Computed values

## USb2O6 in C2/m, no. 12
r²SCAN+D3(BJ) results
volume of the conventional unit cell (18 atoms): 266.6 Å³
volume per atom: 14.81 Å³

## SrCaAu2Ga2 in P-3m1
OFR2 results
volume of the conventional unit cell: 135.3 Å³
number of formula units Z: 1

## rock-salt magnesium selenide in Fm-3m, no. 225
PET-OMAD-S+D3(BJ) (machine-learned potential) results
volume of the conventional unit cell (Z = 4): 155.1 Å³
volume per atom: 19.38 Å³

## SnPBr in P41
r²SCAN+rVV10 results
volume of the conventional unit cell (12 atoms): 354.4 Å³